Formula  Symmetry  Functional  Result
tetragonal AgPd2Fe  P4/mmm  r2SCAN  field gradient Vzz (Fe) 0.27 ×10²¹ V/m²; field gradient's asymmetry (Fe) 0.00; field gradient Vzz (Pd) 0.14 ×10²¹ V/m²; field gradient's asymmetry (Pd) 0.00; quadrupole coupling size (Pd) 2.20 MHz; highest NQR line (Pd) 0.661 MHz
Ra3Tc2O7  I4/mmm  r2SCAN  field gradient Vzz (Tc) -5.00 ×10²¹ V/m²; field gradient's asymmetry (Tc) 0.00; quadrupole coupling size (Tc) 15.6 MHz; highest NQR line (Tc) 2.60 MHz
Y2NiIrAl  Imm2  r2SCAN  field gradient Vzz (Y) -6.84 ×10²¹ V/m²; field gradient's asymmetry (Y) 0.80; field gradient Vzz (Ni) 5.56 ×10²¹ V/m²; field gradient's asymmetry (Ni) 0.77; quadrupole coupling size (Ni) 21.8 MHz; highest NQR line (Ni) 11.9 MHz
orthorhombic distrontium silicide  Pnma  r2SCAN  field gradient Vzz (Si) 0.37 ×10²¹ V/m²; field gradient's asymmetry (Si) 0.26
tetragonal AlW2V5  I4/mmm  r2SCAN  field gradient Vzz (W) 10.4 ×10²¹ V/m²; field gradient's asymmetry (W) 0.38; field gradient Vzz (Al) -0.08 ×10²¹ V/m²; field gradient's asymmetry (Al) 0.00; quadrupole coupling size (Al) 0.288 MHz; highest NQR line (Al) 0.086 MHz
monoclinic Ga2IrY8  C2/m  r2SCAN  field gradient Vzz (Ga) 3.91 ×10²¹ V/m²; field gradient's asymmetry (Ga) 0.17; quadrupole coupling size (Ga) 16.2 MHz; highest NQR line (Ga) 8.12 MHz
tetragonal FeTa4Ge  P4/mcc  r2SCAN  field gradient Vzz (Ta) 14.4 ×10²¹ V/m²; field gradient's asymmetry (Ta) 0.59; quadrupole coupling size (Ta) 1100 MHz; highest NQR line (Ta) 227 MHz; field gradient Vzz (Fe) 3.19 ×10²¹ V/m²; field gradient's asymmetry (Fe) 0.04
K2UO2Se2  C2/m  r2SCAN  field gradient Vzz (O) 0.86 ×10²¹ V/m²; field gradient's asymmetry (O) 0.58; quadrupole coupling size (O) 0.530 MHz; highest NQR line (O) 0.150 MHz; field gradient Vzz (Se) -11.5 ×10²¹ V/m²; field gradient's asymmetry (Se) 0.10
Y2Ni5Si4  Fmmm  r2SCAN  field gradient Vzz (Y) 4.58 ×10²¹ V/m²; field gradient's asymmetry (Y) 0.13; field gradient Vzz (Si) 4.10 ×10²¹ V/m²; field gradient's asymmetry (Si) 0.82
monoclinic ordered MgW0.5Mo0.5O3  P2_1/c  r2SCAN+U  field gradient Vzz (Mo) 5.19 ×10²¹ V/m²; field gradient's asymmetry (Mo) 0.20; quadrupole coupling size (Mo) 2.76 MHz; highest NQR line (Mo) 0.821 MHz
LaMgIn3  I-4m2  r2SCAN  field gradient Vzz (La) 6.15 ×10²¹ V/m²; field gradient's asymmetry (La) 0.00; quadrupole coupling size (La) 30.6 MHz; highest NQR line (La) 6.57 MHz; field gradient Vzz (Mg) -1.04 ×10²¹ V/m²; field gradient's asymmetry (Mg) 0.00
monoclinic SnCu3Cs2F12  P2_1/c  r2SCAN+U  field gradient Vzz (Cs) -2.66 ×10²¹ V/m²; field gradient's asymmetry (Cs) 0.62; quadrupole coupling size (Cs) 0.221 MHz; highest NQR line (Cs) 0.045 MHz; field gradient Vzz (Sn) 2.14 ×10²¹ V/m²; field gradient's asymmetry (Sn) 0.27
cementite-type Cr3C  -  r2SCAN  field gradient Vzz (C) -0.82 ×10²¹ V/m²; field gradient's asymmetry (C) 0.02
trigonal CdHg2K3F9  P-3m1  r2SCAN  field gradient Vzz (Cd) -2.92 ×10²¹ V/m²; field gradient's asymmetry (Cd) 0.00
hexagonal Bi5HfY3  P6_3/mcm  r2SCAN+rVV10  field gradient Vzz (Y) 1.86 ×10²¹ V/m²; field gradient's asymmetry (Y) 0.55; field gradient Vzz (Hf) -18.4 ×10²¹ V/m²; field gradient's asymmetry (Hf) 0.00; quadrupole coupling size (Hf) 1496 MHz; highest NQR line (Hf) 320 MHz
monoclinic Zn3Ti4Zr2N3  C2/c  r2SCAN  field gradient Vzz (Zr) 4.52 ×10²¹ V/m²; field gradient's asymmetry (Zr) 0.33; quadrupole coupling size (Zr) 19.2 MHz; highest NQR line (Zr) 5.65 MHz